Computed values

ScPd4Ag (space group C2/m) / r²SCAN / plasma frequency ω_p 4.40 eV / root-mean-square Fermi velocity 5.73 ×10⁵ m/s / ρλ 16.1 ×10⁻¹⁶ Ω m² / plasma frequency along the direction where it is lowest 3.47 eV / largest intraband plasma frequency 5.20 eV / ρλ product along the best axis 12.1 ×10⁻¹⁶ Ω m²
hexagonal Mg2Ni3Al (space group P63/mmc) / r²SCAN / plasma frequency ω_p 4.77 eV / root-mean-square Fermi velocity 5.19 ×10⁵ m/s / ρλ 11.6 ×10⁻¹⁶ Ω m² / plasma frequency along the direction where it is lowest 3.73 eV / largest intraband plasma frequency 6.36 eV / ρλ product along the best axis 6.66 ×10⁻¹⁶ Ω m²
monoclinic Ca2Ru2Ge2C (space group C2/m) / r²SCAN / plasma frequency ω_p 3.46 eV / root-mean-square Fermi velocity 4.85 ×10⁵ m/s / ρλ 21.6 ×10⁻¹⁶ Ω m² / plasma frequency along the direction where it is lowest 1.89 eV / largest intraband plasma frequency 4.16 eV / ρλ product along the best axis 14.7 ×10⁻¹⁶ Ω m²
Ni7RhPt2 (space group P-1) / r²SCAN / plasma frequency ω_p 4.77 eV / root-mean-square Fermi velocity 3.40 ×10⁵ m/s / ρλ 9.08 ×10⁻¹⁶ Ω m² / plasma frequency along the direction where it is lowest 4.25 eV / largest intraband plasma frequency 5.40 eV / ρλ product along the best axis 7.85 ×10⁻¹⁶ Ω m²
orthorhombic TiSn (space group Pnma) / r²SCAN / plasma frequency ω_p 1.67 eV / root-mean-square Fermi velocity 2.82 ×10⁵ m/s / ρλ 51.5 ×10⁻¹⁶ Ω m² / plasma frequency along the direction where it is lowest 1.58 eV / largest intraband plasma frequency 1.76 eV / ρλ product along the best axis 46.7 ×10⁻¹⁶ Ω m²
Ti3VIr2 (space group P-3m1) / r²SCAN / plasma frequency ω_p 3.40 eV / root-mean-square Fermi velocity 3.22 ×10⁵ m/s / ρλ 16.2 ×10⁻¹⁶ Ω m² / plasma frequency along the direction where it is lowest 3.37 eV / largest intraband plasma frequency 3.42 eV / ρλ product along the best axis 15.5 ×10⁻¹⁶ Ω m²
hexagonal Y8Pt (space group P-62m) / r²SCAN / plasma frequency ω_p 1.67 eV / root-mean-square Fermi velocity 1.91 ×10⁵ m/s / ρλ 36.9 ×10⁻¹⁶ Ω m² / plasma frequency along the direction where it is lowest 1.24 eV / largest intraband plasma frequency 2.31 eV / ρλ product along the best axis 19.2 ×10⁻¹⁶ Ω m²
tetragonal LaNiRhSbP (space group P4/nmm) / r²SCAN / plasma frequency ω_p 3.10 eV / root-mean-square Fermi velocity 4.06 ×10⁵ m/s / ρλ 22.7 ×10⁻¹⁶ Ω m² / plasma frequency along the direction where it is lowest 2.96 eV / largest intraband plasma frequency 3.16 eV / ρλ product along the best axis 21.2 ×10⁻¹⁶ Ω m²
tetragonal La2Cu2AsO2S (space group P4mm) / r²SCAN / plasma frequency ω_p 2.53 eV / root-mean-square Fermi velocity 4.71 ×10⁵ m/s / ρλ 36.6 ×10⁻¹⁶ Ω m² / plasma frequency along the direction where it is lowest 0.31 eV / largest intraband plasma frequency 3.09 eV / ρλ product along the best axis 24.6 ×10⁻¹⁶ Ω m²
La2IrPd3In2 (space group P3m1) / r²SCAN / plasma frequency ω_p 3.94 eV / root-mean-square Fermi velocity 5.33 ×10⁵ m/s / ρλ 17.7 ×10⁻¹⁶ Ω m² / plasma frequency along the direction where it is lowest 2.71 eV / largest intraband plasma frequency 4.43 eV / ρλ product along the best axis 14.4 ×10⁻¹⁶ Ω m²
Hf3Ir5B2 (space group P4/mbm) / r²SCAN / plasma frequency ω_p 4.92 eV / root-mean-square Fermi velocity 7.61 ×10⁵ m/s / ρλ 16.1 ×10⁻¹⁶ Ω m² / plasma frequency along the direction where it is lowest 0.88 eV / largest intraband plasma frequency 8.42 eV / ρλ product along the best axis 5.56 ×10⁻¹⁶ Ω m²
hexagonal YScIn (space group P63/mmc) / r²SCAN / plasma frequency ω_p 2.77 eV / root-mean-square Fermi velocity 2.81 ×10⁵ m/s / ρλ 19.9 ×10⁻¹⁶ Ω m² / plasma frequency along the direction where it is lowest 2.59 eV / largest intraband plasma frequency 3.11 eV / ρλ product along the best axis 16.6 ×10⁻¹⁶ Ω m²
tetragonal Pd6Ga2Al (space group P42/mnm) / r²SCAN / plasma frequency ω_p 5.10 eV / root-mean-square Fermi velocity 6.64 ×10⁵ m/s / ρλ 14.1 ×10⁻¹⁶ Ω m² / plasma frequency along the direction where it is lowest 4.70 eV / largest intraband plasma frequency 5.29 eV / ρλ product along the best axis 13.5 ×10⁻¹⁶ Ω m²
V4Mo3Cr (space group P4/mmm) / r²SCAN / plasma frequency ω_p 6.28 eV / root-mean-square Fermi velocity 5.10 ×10⁵ m/s / ρλ 7.17 ×10⁻¹⁶ Ω m² / plasma frequency along the direction where it is lowest 5.07 eV / largest intraband plasma frequency 6.81 eV / ρλ product along the best axis 6.04 ×10⁻¹⁶ Ω m²
tetragonal CaAuGa3 (space group I4mm) / r²SCAN / plasma frequency ω_p 6.04 eV / root-mean-square Fermi velocity 9.23 ×10⁵ m/s / ρλ 12.8 ×10⁻¹⁶ Ω m² / plasma frequency along the direction where it is lowest 5.83 eV / largest intraband plasma frequency 6.14 eV / ρλ product along the best axis 12.4 ×10⁻¹⁶ Ω m²
orthorhombic Mg6RhAu5 (space group Cmmm) / r²SCAN / plasma frequency ω_p 7.03 eV / root-mean-square Fermi velocity 10.1 ×10⁵ m/s / ρλ 10.4 ×10⁻¹⁶ Ω m² / plasma frequency along the direction where it is lowest 6.64 eV / largest intraband plasma frequency 7.34 eV / ρλ product along the best axis 9.76 ×10⁻¹⁶ Ω m²
tetragonal Ru2MnGa (space group P4/mmm) / r²SCAN / plasma frequency ω_p 4.79 eV / root-mean-square Fermi velocity 4.38 ×10⁵ m/s / ρλ 10.0 ×10⁻¹⁶ Ω m² / plasma frequency along the direction where it is lowest 4.57 eV / largest intraband plasma frequency 5.18 eV / ρλ product along the best axis 8.77 ×10⁻¹⁶ Ω m²
orthorhombic Rh5GaSn2 (space group Pbam) / r²SCAN / plasma frequency ω_p 2.30 eV / root-mean-square Fermi velocity 2.16 ×10⁵ m/s / ρλ 22.0 ×10⁻¹⁶ Ω m² / plasma frequency along the direction where it is lowest 2.04 eV / largest intraband plasma frequency 2.68 eV / ρλ product along the best axis 17.2 ×10⁻¹⁶ Ω m²
triclinic Fe2Al13 (space group P-1) / r²SCAN / plasma frequency ω_p 3.29 eV / root-mean-square Fermi velocity 4.09 ×10⁵ m/s / ρλ 20.8 ×10⁻¹⁶ Ω m² / plasma frequency along the direction where it is lowest 2.84 eV / largest intraband plasma frequency 3.69 eV / ρλ product along the best axis 17.0 ×10⁻¹⁶ Ω m²
tetragonal Mo2CoB2 (space group P4/mbm) / r²SCAN / plasma frequency ω_p 3.37 eV / root-mean-square Fermi velocity 3.00 ×10⁵ m/s / largest intraband plasma frequency 3.43 eV
tetragonal Y2PtAu3Al4 (space group P-4m2) / r²SCAN / plasma frequency ω_p 5.16 eV / root-mean-square Fermi velocity 6.70 ×10⁵ m/s / ρλ 12.8 ×10⁻¹⁶ Ω m² / plasma frequency along the direction where it is lowest 3.87 eV / largest intraband plasma frequency 5.70 eV / ρλ product along the best axis 10.5 ×10⁻¹⁶ Ω m²
Ca2Mg2Cu (space group Ibam) / r²SCAN / plasma frequency ω_p 4.03 eV / root-mean-square Fermi velocity 4.96 ×10⁵ m/s / ρλ 16.6 ×10⁻¹⁶ Ω m² / plasma frequency along the direction where it is lowest 3.48 eV / largest intraband plasma frequency 4.64 eV / ρλ product along the best axis 12.8 ×10⁻¹⁶ Ω m²
orthorhombic Ca3Zn2 (space group Immm) / r²SCAN / plasma frequency ω_p 4.08 eV / root-mean-square Fermi velocity 4.87 ×10⁵ m/s / ρλ 16.2 ×10⁻¹⁶ Ω m² / plasma frequency along the direction where it is lowest 2.26 eV / largest intraband plasma frequency 4.96 eV / ρλ product along the best axis 11.8 ×10⁻¹⁶ Ω m²
Ca2RuN2 (space group C2/m) / r²SCAN / plasma frequency ω_p 1.01 eV / root-mean-square Fermi velocity 1.24 ×10⁵ m/s / ρλ 65.4 ×10⁻¹⁶ Ω m² / plasma frequency along the direction where it is lowest 0.93 eV / largest intraband plasma frequency 1.07 eV / ρλ product along the best axis 59.0 ×10⁻¹⁶ Ω m²